First-principles data

According to HSE06, chalcopyrite-type zinc germanium diphosphide (carriers: electrons) has a HSE06 conduction-band effective mass in the light-mass direction of 0.29 m_0, a HSE06 electron effective mass along the heaviest direction of 0.44 m_0, an assured electron density-of-states effective mass (HSE06) of 0.98 m_0, a HSE06 Fermi surface complexity factor for electrons of 4.2, an assured N<sub>v</sub>*K* for electrons (HSE06) of 4.2 and a minimum same-k energy spacing from the lowest conduction band to the next near the conduction band minimum in HSE06 of 0.00 eV.